Calculations on Al₂Sn₂O₇ (C2/c, no. 15) with HSE06 hybrid DFT yield a calculated band gap of 4.0 eV. Calculations on the point defect C_{N} in Al₃O₃N (R3̄m, no. 166) with HSE06 hybrid DFT yield a transition level above valence band (+3/+1) of 0.54 eV, a transition level below conduction band (+3/+1) of 5.31 eV, a transition level above valence band (+1/0) of 1.77 eV, a transition level below conduction band (+1/0) of 4.08 eV, a transition level above valence band (0/-1) of 2.64 eV and a transition level below conduction band (0/-1) of 3.21 eV. With r2SCAN meta-GGA, we obtain for AgBi2SbO6 (R3) an electron mass (in the ab plane) of 1.9 m_e and an electron mass (along c) of 1.6 m_e. With r2SCAN meta-GGA, we obtain for LaAlGe (P6₃/mmc, no. 194) a resistivity times mean free path along worst axis of 52.7 ×10⁻¹⁶ Ω m². With r2SCAN meta-GGA, we obtain for Cl on S's site next to N on S's site in 2H-WS2 (P63/mmc) a binding energy (positive if they attract) (Cl_S(+1) + N_S(-1) → Cl_S–N_S(0)) of 0.76 eV. With HSE06 hybrid DFT, we obtain for Ca₅Ag₂N₂ (C2/m, no. 12) a calculated band gap of 0.0 eV. Calculations on P on Sn's site in amorphous SnO2 (mean over sites) with r2SCAN meta-GGA (remark: the same calculation in HSE06 failed its lab check; a learned potential made the glass; only 1 of 6 sites gave a value) yield a transition level above valence band (+1/0) of 1.79 eV and a transition level above valence band (0/-1) of 1.75 eV. Calculations on the point defect Sb_{Ge} in spinel Ge₃N₄ (site 16d at 0.5 0.5 0.5, in equilibrium with the phases into which the crystal would decompose) with r2SCAN with HSE06 band edges yield a formation energy with Fermi level at valence band top (charge +1) of -0.19 eV and a formation energy with Fermi level at valence band top (charge 0) of 3.22 eV. With r2SCAN meta-GGA, we obtain for Zn₃Ga₁₂Al (P1̄, no. 2) an electrons per atom (filled shells, Al 3p) of 1.9 and a band centre from the Fermi level (filled shells, Al 3p) of -4.38 eV. With r2SCAN+rVV10, we obtain for CsTbSiS₄ (P2₁2₁2₁, no. 19) (at 300 K) a lattice thermal conductivity of 1.1 W/(m K), an isotopically pure lattice thermal conductivity of 1.1 W/(m K), a lattice thermal conductivity in 100 nm grains of 0.87 W/(m K), a lattice thermal diffusivity of 0.77 mm²/s, an isochoric heat capacity of 1.39 MJ/(m³ K) and a heat capacity weighted anharmonic linewidth percent of frequency of 2.0. Calculations on Sr₂MgPd₄In₃ (P4̄m2, no. 115) with r2SCAN meta-GGA yield an absorption of a small sphere in water (400 to 700 nm) of 36 μm²/μm³ and an absorption of a small sphere in water (700 to 1350 nm) of 4.2 μm²/μm³. With Meep, on r2SCAN+rVV10, we obtain for In₄BiTe₂ (I4₁/amd, no. 141) a wire-grid extinction ratio at 193 nm of 7.7 dB and a wire-grid transmittance at 193 nm of 24 %.